Calculated properties

[DFT (r2SCAN)] Pt8Cu2In (C2/m, monoclinic): energy above the convex hull = 47 meV atom⁻¹, cohesive energy per atom = 5.26 eV/atom, density of states at the Fermi energy = 0.70 per eV per atom, bare electronic specific heat coefficient γ = 18.1 mJ/(mol K²), crystal density = 18.09 g/cm3, formation energy with SOC = -0.186 eV/atom
[DFT (r2SCAN)] La2Pd3Ge5 (Ibam, orthorhombic): energy above the convex hull = 0.0 meV atom⁻¹, cohesive energy per atom = 4.78 eV/atom, density of states at the Fermi energy = 0.36 per eV per atom, bare electronic specific heat coefficient γ = 8.5 mJ/(mol K²), crystal density = 8.15 g/cm3
[r2SCAN+rVV10] MnPd2Te6 (C2/m, monoclinic): energy above the convex hull = 55 meV atom⁻¹, cohesive energy per atom = 3.36 eV/atom, density of states at the Fermi energy = 0.40 per eV per atom, bare electronic specific heat coefficient γ = 8.46 mJ/(mol K²), crystal density = 7.15 g/cm3, formation energy with SOC = -0.317 eV/atom
[DFT (r2SCAN)] La2Co2Cl (P-6m2, hexagonal): energy above the convex hull = 0.0 meV atom⁻¹, cohesive energy per atom = 4.56 eV/atom, density of states at the Fermi energy = 0.60 per eV per atom, bare electronic specific heat coefficient γ = 7.10 mJ/(mol K²), crystal density = 6.02 g/cm3